Calculated properties

orthorhombic Ir1 Pt1 Rh1 Ti1 (No. 47); DFT (r2SCAN) (remark: metallic, and in good metals electrons carry most of the heat); bulk/shear modulus ratio 1.65; compressional wave velocity 5.71 km/s; transverse sound velocity 3.31 km/s; Debye sound velocity v_D 3.67 km/s; Debye temperature θ_D 450 K; minimum lattice contribution to the thermal conductivity 1.2 W/mK